* ruthenium rhodium germanide (Ru7RhGe12) (P21212, orthorhombic): r2SCAN meta-GGA cell volume 610.0 Å³, number of atoms in the cell 40, volume per atom 15.25 Å³
* ReRu3 (P63/mmc): DFT (PBEsol) cell volume V 108.7 Å³, number of formula units Z 2, volume per atom 13.59 Å³
* NbMo2S3Se3 (Cm): GFN1-xTB (tight binding) cell volume V 321.2 Å³, number of formula units Z 2
* Sc2HfIr2 intermetallic (P-3m1, trigonal): SCAN unit-cell volume (Z = 1) 96.24 Å³
* ordered Si0.5Ge2.5N4 (Pm, monoclinic): DFT (PBE) unit cell volume (14 atoms) 172.6 Å³, volume per atom 12.33 Å³
* CsCl-type ruthenium monosilicide (Pm-3m, cubic): DFT-LDA cell volume (2 atoms) 24.43 Å³
* Heusler Ni2ZrSn: DFT-LDA volume of the conventional unit cell (Z = 4) 234.9 Å³
* indium gallium aluminum arsenide (InGa3AlAs5) (Imm2, orthorhombic): DFT (PBE) unit cell volume 496.2 Å³, number of formula units Z 2, volume per atom 24.81 Å³